Simulation summary

compound; space group; functional; cell volume [Å³]; number of atoms in the cell
SnHgS2; P-3m1; PET-MAD-S 1.6 (machine-learned potential); 107.9; 4